compound  space group  method  unit-cell volume [Å³]  number of formula units Z
Cu₂GaAlTe₄  I4̄  PET-OMat-S (machine-learned potential)  449.5  2